Calculated properties

LAK gives Ta₂WO₈ (Cm) (on the lattice of V2WO8) a calculated VBM–CBM gap of 2.67 eV.
r2SCAN gives gold oxychloride (R3̄) a calculated VBM–CBM gap of 1.30 eV.
HISS predicts that Ca₂SnTe₃ (Immm) has a calculated VBM–CBM gap of 1.69 eV.
HISS gives an ultrathin sheet of InBi₂Te₄ (R3̄m) (2 layers) a calculated VBM–CBM gap of 0.00 eV.
HSE06 gives tetragonal bismuth titanate a calculated VBM–CBM gap of 2.84 eV. In the lab, Bi4Ti3O12 (phase not stated) shows a band gap of 3.1 eV.
HSE06 gives Ra₂Cu₃O₄Cl₂ (I4/mmm) a calculated VBM–CBM gap of 1.84 eV.
r2SCAN predicts that Ba₃Ga₃Si₂ (Cmcm) has a calculated VBM–CBM gap of 0.00 eV.
HSE12s predicts that RbSc₂TlSe₄ (P6̄m2) has a calculated VBM–CBM gap of 1.92 eV.
vdW-DF3-opt2 predicts that Pb3Ta2SeS3 (R3m) has a calculated VBM–CBM gap of 0.00 eV.
HSE06 gives PbC₄N₆ (Pnma) a calculated VBM–CBM gap of 4.77 eV.
AM05 predicts that CrB-type vanadium monoboride (Cmcm) has a calculated VBM–CBM gap of 0.00 eV. Experimentally, VB (Cmcm) has a band gap of 0 eV (metallic, no gap).
HSE06 gives ZnV₂O(PO₄)₂ (Pnma) a calculated VBM–CBM gap of 2.56 eV.